Simulation summary

Tl2Ta3S6 [R32] by r²SCAN+rVV10 => mean atomic volume 21.4 A^3/atom
Pt3Ni2 [P-3m1] by vdW-DF2 => mean atomic volume 16.5 A^3/atom